First-principles data

Zn$_{2}$SiTe$_{4}$ [I$\bar{4}$] was studied in vdW-DF3-opt2, where its atomic volume equals 29 Å³/atom.